Calculations on Zr₂Hf₂P₃O (Cmmm) with GAM (remark: doubtful: it includes the strain energy of another functional's geometry) yield a mixing enthalpy with respect to Cmmm Zr₄P₃O and Cmmm Hf₄P₃O of -6.426 meV/atom.